Computed values

Cd2Zn6SeSTe6 [Cm, #8] by HSE06 hybrid DFT => formation energy -0.65 eV per atom
Fe5Co2Pt2Ni [P4mm, #99] by r2SCAN meta-GGA (remark: doubtful: it includes the strain energy of another functional's geometry) => formation energy -0.19 eV per atom
La2MgIr4As3 [P-4m2, #115] by r2SCAN meta-GGA => formation energy -0.85 eV per atom
Cd2Ge2AsP3 [C2] by WC => formation energy -0.09 eV per atom
SrCaTiGeO6 [I-4, #82] by HSE06 hybrid DFT => formation energy -2.79 eV per atom
ZrPd2O6 [P-31m] by HSE06 hybrid DFT => formation energy -1.37 eV per atom
Rb4Hf5O12 [R-3] by r2SCAN+rVV10 => formation energy -3.20 eV per atom
Sr2NiAgSn4 [Amm2, #38] by r2SCAN meta-GGA => formation energy -0.49 eV per atom
InSeBr [P3m1, #156] by vdW-DF3-opt2 => formation energy -0.78 eV per atom
Ce5YP6 [C2/m, #12] by r2SCAN meta-GGA => formation energy -1.78 eV per atom
SmTaO4 [P2/c, #13] by r2SCAN meta-GGA => formation energy -3.54 eV per atom
Hf3TaC [Pm-3m, #221] by WC => formation energy -0.22 eV per atom
KCo2S2 [I4/mmm, #139] by r2SCAN meta-GGA => formation energy -0.74 eV per atom
La2ZnSn [P4/mmm] by r2SCAN meta-GGA => formation energy -0.59 eV per atom
CaAuAs [P-6m2, #187] by r2SCAN meta-GGA (remark: doubtful: it includes the strain energy of another functional's geometry) => formation energy -0.94 eV per atom
CuMoO4 [Imma, #74] by r2SCAN+U+rVV10 => formation energy -1.45 eV per atom; vs lab value: CuMoO4 (P-1): formation enthalpy -225 kcal/mol (298 K)